monoclinic CoTaTe₂ [#14]; r2SCAN+rVV10; sliding barrier ΔE_slide: 4.23 meV Å⁻²; interlayer sliding barrier (at the harder gap if there are two): 4.23 meV Å⁻²
rhombohedral Bi₂GeTe₄ [#166]; r2SCAN+D4; sliding barrier ΔE_slide: 1.86 meV Å⁻²
hexagonal H₆SiC₂P₂O₆ [#173]; r2SCAN+rVV10; sliding barrier ΔE_slide: 0.20 meV Å⁻²; interlayer sliding barrier (at the harder gap if there are two): 0.20 meV Å⁻²
CsCu2Sb [C2/m]; vdW-DF3-opt2; sliding barrier ΔE_slide: 0.07 meV Å⁻²; interlayer sliding barrier (at the harder gap if there are two): 0.07 meV Å⁻²
r-BS; rev-vdW-DF2; sliding barrier ΔE_slide: 1.88 meV Å⁻²; interlayer sliding barrier (at the harder gap if there are two): 1.88 meV Å⁻²
orthorhombic BiSbSe₂S₂ [#36]; vdW-DF-cx; sliding barrier ΔE_slide: 2.13 meV Å⁻²
trigonal ordered InSe₀.₅S₀.₅ [#156]; r2SCAN+rVV10; sliding barrier ΔE_slide: 1.80 meV Å⁻²; interlayer sliding barrier (at the harder gap if there are two): 1.80 meV Å⁻²
orthorhombic Ta₄Nb₃Te₁₄ [#40]; r2SCAN+rVV10; sliding barrier ΔE_slide: 0.38 meV Å⁻²; interlayer sliding barrier (at the harder gap if there are two): 0.38 meV Å⁻²
NaZr2Cl6F2 [Immm]; r2SCAN+rVV10; sliding barrier ΔE_slide: 4.66 meV Å⁻²; interlayer sliding barrier (at the harder gap if there are two): 4.66 meV Å⁻²
rhombohedral MgV₂F₁₂ [#148]; r2SCAN+U+rVV10; sliding barrier ΔE_slide: 1.47 meV Å⁻²; interlayer sliding barrier (at the harder gap if there are two): 1.47 meV Å⁻²
rhombohedral GaAlS₃ [#160]; r2SCAN+rVV10; sliding barrier ΔE_slide: 1.99 meV Å⁻²
rhombohedral GeAs₂Se₄ [#166]; r2SCAN+D4; sliding barrier ΔE_slide: 1.70 meV Å⁻²; interlayer sliding barrier (at the harder gap if there are two): 1.70 meV Å⁻²